half-Heusler NiSbZn was studied in r2SCAN meta-GGA, where its total spin moment equals 0.00 μB per formula unit. FeIr$_{2}$Pd in No. 166 was studied in r2SCAN meta-GGA, where its total spin moment equals 2.88 μB per formula unit. Within r²SCAN+U, CrF$_{5}$Rb in No. 83 is found to have a total spin moment of 0.00 μB per formula unit. Cl$_{4}$CuRb$_{2}$ in No. 64 was studied in AM05, where its total spin moment equals 1.00 μB per formula unit. OPPaTc in No. 129 was studied in r2SCAN meta-GGA, where its total spin moment equals 0.81 μB per formula unit. Within r2SCAN meta-GGA, Mg$_{3}$O$_{7}$Ti$_{2}$ in No. 36 is found to have a total spin moment of 0.00 μB per formula unit. Within MS-B86bl, MnCo2InN in P4/mmm is found to have a total spin moment of 4.79 μB per formula unit. MgO$_{3}$Sn$_{2}$ in No. 62 was studied in r2SCAN meta-GGA, where its total spin moment equals 0.00 μB per formula unit. Ni$_{4}$TaTi in No. 216 was studied in WC, where its total spin moment equals 0.00 μB per formula unit. CoHf$_{2}$Os in No. 225 was studied in r2SCAN meta-GGA, where its total spin moment equals 1.0 μB per formula unit. CuI$_{4}$Rb$_{5}$ in No. 139 was studied in r²SCAN+rVV10, where its total spin moment equals 0.00 μB per formula unit. Within r²SCAN+U, O$_{9}$V$_{4}$Zn$_{2}$ in No. 2 is found to have a total spin moment of 6.0 μB per formula unit. Within r2SCAN meta-GGA, Ba4Mn3ScO12 in R-3m is found to have a total spin moment of 0.00 μB per formula unit. Within r²SCAN+rVV10, AuNiRbS$_{2}$ in No. 12 is found to have a total spin moment of 0.00 μB per formula unit. alpha-NaFeO2-type HfN$_{2}$Sr was studied in r²SCAN+rVV10, where its total spin moment equals 0.00 μB per formula unit. Within r²SCAN+U, BaFe$_{12}$O$_{19}$ in No. 194 is found to have a total spin moment of 20.00 μB per formula unit. Within HSE06 hybrid DFT, AlGeTe3 in R-3 is found to have a total spin moment of 0.00 μB per formula unit. Mo2AlC MAX phase in P63/mmc was studied in r2SCAN meta-GGA, where its total spin moment equals 0.00 μB per formula unit. Ag$_{2}$CdS$_{3}$SiTe in No. 8 was studied in r2SCAN meta-GGA, where its total spin moment equals 0.00 μB per formula unit. Within r²SCAN+rVV10, H$_{3}$K$_{8}$O in No. 129 is found to have a total spin moment of 0.33 μB per formula unit. Within r2SCAN meta-GGA, AuBe5-type Ni$_{5}$Zr is found to have a total spin moment of 1.55 μB per formula unit. La$_{2}$O$_{5}$Zr in No. 15 was studied in r2SCAN meta-GGA, where its total spin moment equals 0.00 μB per formula unit. Within r²SCAN+rVV10, KTl3Mn2Sn2Te8 in P222 is found to have a total spin moment of 0.00 μB per formula unit. Within r²SCAN+rVV10, Ni3In2Bi5 in P2/m is found to have a total spin moment of 0.00 μB per formula unit. Within PBEsol+SOC, MgMnSi in P4/nmm (remark: other calculations of this phase find no net moment) is found to have a total spin moment of 1.70 μB per formula unit. SiO2 in Cmc21 was studied in r2SCAN meta-GGA, where its total spin moment equals 0.00 μB per formula unit. Within vdW-DF-cx, LaSe$_{2}$ in No. 129 is found to have a total spin moment of 0.00 μB per formula unit. BiPa3S8 in R-3m was studied in r²SCAN+rVV10, where its total spin moment equals 0.2 μB per formula unit. Within GGA-PBEsol, Ir$_{3}$Zn in No. 44 is found to have a total spin moment of 0.00 μB per formula unit. Within GGA-PBEsol, defect chalcopyrite In$_{2}$Te$_{4}$Zn is found to have a total spin moment of 0.00 μB per formula unit. GaZr2MoN5 in Pm was studied in r2SCAN meta-GGA, where its total spin moment equals 0.00 μB per formula unit. HfZrO in P21/c was studied in r2SCAN meta-GGA, where its total spin moment equals 0.00 μB per formula unit.